tetragonal InLiNa2P2 in P-4m2 / MS2 / unit-cell volume 122.1 Å³ / number of formula units Z 1 / volume per atom 20.35 Å³
tetragonal As4CdMgSn2 in I-4 / DFT-PBEsol / conventional cell volume 443.5 Å³ / number of atoms in the cell 16 / volume per atom 27.72 Å³